We ran HSE on BaScO2F [P4/mmm] and found that its optical permittivity ε_opt is 3.64, its refr. index is 1.91, its birefringence is 0.085, its reflectance R (hν < Eg) is 0.098 and its high-frequency polarizability α∞ is 8.07 Å³ per formula unit.